DFT results

- LaCuGeH (space group P-3m1): DFT (r2SCAN) theoretical density 6.78 g/cc, energy relative to competing phases 34 meV atom⁻¹, cohesive energy 4.15 eV atom⁻¹, electronic DOS g(E_F) 0.47 per eV per atom